DFT results

## tetragonal ScSn<sub>2</sub> (I4<sub>1</sub>/amd, #141)
DFT-r2SCAN results
bulk modulus B<sub>0</sub>: 69 GPa

## rhombohedral CsNa<sub>2</sub>PuCl<sub>6</sub> (R3, #146)
r2SCAN+U results
m(Pu): 4.72 μB

## Ti2Al (P63/mmc)
DFT-r2SCAN results
intraband plasma frequency: 3.19 eV
root-mean-square Fermi velocity: 2.57 ×10⁵ m/s
ρ<sub>0λ</sub> product: 13.1 ×10⁻¹⁶ Ω m²
lowest free-carrier plasma energy: 2.85 eV
largest principal value of ω<sub>p</sub>: 3.77 eV
ρλ product along the best axis: 10.0 ×10⁻¹⁶ Ω m²

## SrCa2As2 (P-3m1), Bi substituting for Ca, 1 in 12
DFT-HSE06 results
remark: doubtful: it includes the strain energy of another functional's geometry
substitution energy E<sub>sub</sub>: 2.69 eV

## Ag2CuPO4 (P1), holes
r2SCAN with spin–orbit coupling results
remark: The undoped crystal's own electrons and holes change the coefficient by 10 μV/K or more up to 10¹⁹ per cm³ at 600 K and up to 10²⁰ at 900 K, and the second set's often at heavier doping and lower temperature too. Those values, of which some even have their sign reversed, hang on the gap, and on giving electrons and holes the same relaxation time. r2SCAN usually makes a gap too narrow. HSE06 gives these bands a gap of 1.60 eV
thermoelectric power (TEP) at 300 K with doping of 1e+18 per cubic centimetre: 667 uV/K
thermoelectric power (TEP) at 300 K with doping of 1e+19 per cubic centimetre: 470 uV/K
thermoelectric power (TEP) at 300 K with doping of 1e+20 per cubic centimetre: 277 uV/K
thermoelectric power (TEP) at 300 K with doping of 1e+21 per cubic centimetre: 112 uV/K

## Cl6 Li2 Pt1 (Pnnm, #58)
DFT-r2SCAN results
principal EFG component V<sub>zz</sub> at the Li site: -0.053 ×10²¹ V/m²
EFG asymmetry parameter η at the Li site: 0.06
Li quadrupolar coupling constant C<sub>Q</sub> (absolute value): 0.052 MHz
highest ν<sub>NQR</sub>(Li): 0.026 MHz

## PbMgSi2O6 (C2/c)
DFT-r2SCAN results
principal EFG component V<sub>zz</sub> at the Pb site: 19.0 ×10²¹ V/m²
EFG asymmetry parameter η at the Pb site: 0.14
principal EFG component V<sub>zz</sub> at the Mg site: -0.82 ×10²¹ V/m²
EFG asymmetry parameter η at the Mg site: 0.96
Mg quadrupolar coupling constant C<sub>Q</sub> (absolute value): 3.93 MHz
highest ν<sub>NQR</sub>(Mg): 1.05 MHz

## hexagonal Ni<sub>5</sub>Cu (P-6m2, #187)
DFT-r2SCAN results
shear modulus of elasticity: 82.7 GPa
E: 218 GPa
Poisson ratio (ν): 0.32
calculated density: 9.23 g cm⁻³
bulk modulus B: 202 GPa
universal anisotropy: 0.44